Sr2RhPt3Ga4 (space group P-4m2)
functional: r²SCAN
g(EF): 0.38 per eV per atom

zirconium titanium carbide (ZrTi2C2) (space group R-3m)
functional: r²SCAN
g(EF): 0.58 per eV per atom

La3GaTe2 (space group Fddd)
functional: r²SCAN+rVV10
g(EF): 0.35 per eV per atom

sodium protactinium iodide (Na2PaI8) (space group C2/m)
functional: r²SCAN+rVV10
g(EF): 0.047 per eV per atom

tungsten manganese carbide (W3Mn3C) (space group Fd-3m)
functional: r²SCAN
g(EF): 0.41 per eV per atom

Ti2Fe2CoRhGa2 (space group P-4m2)
functional: r²SCAN
g(EF): 0.057 per eV per atom

manganese scandium selenide (Mn2ScSe3) (space group C2/m)
functional: r²SCAN
g(EF): 0.18 per eV per atom

CsRbPo5 (space group Cm)
functional: r²SCAN+rVV10
g(EF): 0.055 per eV per atom

CaYMgIn intermetallic (space group F-43m)
functional: r²SCAN
g(EF): 0.44 per eV per atom

SmCu2In intermetallic (space group Fm-3m)
functional: r²SCAN
g(EF): 0.32 per eV per atom

TaFeNi2 intermetallic (space group P4/mmm)
functional: r²SCAN
g(EF): 0.46 per eV per atom

ScHf5Zr2 intermetallic (space group Fmm2)
functional: r²SCAN
g(EF): 0.63 per eV per atom